{"compound": "orthorhombic LaFe5As3", "space_group": "#63", "method": "r2SCAN", "cell volume [Å³]": 579.2, "number of atoms in the cell": 36, "volume per atom [Å³]": 16.09}
{"compound": "tetragonal WPdNi6", "space_group": "#123", "method": "EAM (force field)", "volume of the conventional unit cell [Å³]": 94.90, "number of formula units Z": 1}
{"compound": "Cs2NaGaF6", "space_group": "Fm-3m", "method": "PBE", "unit cell volume [Å³]": 694.7, "number of atoms in the cell": 40}
{"compound": "alluaudite-type NaCu4(AsO4)3", "method": "r2SCAN", "conventional cell volume (Z = 4) [Å³]": 967.2}
{"compound": "trigonal TlNaAg2Se2", "space_group": "#164", "method": "HSE06", "cell volume V [Å³]": 149.8, "number of atoms in the cell": 6}
{"compound": "LaPb2TaO6", "space_group": "C2/m", "method": "PBEsol", "volume of the unit cell (20 atoms) [Å³]": 305.1, "volume per atom [Å³]": 15.26}
{"compound": "Cu2CdGeSe2S2", "space_group": "P1", "method": "r²SCANh", "volume of the conventional unit cell [Å³]": 171.3, "number of atoms in the cell": 8}
{"compound": "monoclinic Li2VF6", "space_group": "#10", "method": "r²SCAN+rVV10", "unit cell volume (36 atoms) [Å³]": 380.5}
{"compound": "B-tantalum pentoxide", "space_group": "#15", "method": "MACE-MPA-0+D3(BJ) (machine-learned potential)", "cell volume V (28 atoms) [Å³]": 338.3}
{"compound": "triclinic C10H6Br2AgI4N2", "space_group": "#2", "method": "HSE06+D3(BJ)", "unit-cell volume [Å³]": 444.7, "number of atoms in the cell": 25}
{"compound": "cubic LiYPdSn", "space_group": "#216", "method": "PBEsol", "conventional cell volume (Z = 4) [Å³]": 294.2}
{"compound": "tetragonal Al2SnS", "space_group": "#122", "method": "HSE06", "unit cell volume (16 atoms) [Å³]": 395.6}
{"compound": "hexagonal Mg3ZnAl3Ge2", "space_group": "#189", "method": "revTPSS", "unit cell volume (Z = 1) [Å³]": 157.9}
{"compound": "rhombohedral PbGd12In3O24", "space_group": "#148", "method": "r2SCAN", "unit cell volume (hexagonal axes, Z = 3) [Å³]": 1836}
{"compound": "wurtzite SiGe", "space_group": "P63mc", "method": "GFN1-xTB (tight binding)", "unit cell volume [Å³]": 92.63, "number of formula units Z": 2}
{"compound": "Zr2TaGa2", "space_group": "P4/mbm", "method": "r2SCAN", "unit cell volume (Z = 2) [Å³]": 186.9}